tetragonal Ba₂BeN₂ (space group I4/mmm, no. 139) | HSE06 | theoretical band gap 1.71 eV